When Ag2 B2 Fe1 O6 (P-1) is calculated with r2SCAN+U, the unit cell volume (Z = 1) is 118.1 Å³ and the volume per atom is 10.74 Å³. When Mg2Zr2Zn (I4/mmm) is calculated with N12, the unit cell volume (10 atoms) is 199.8 Å³.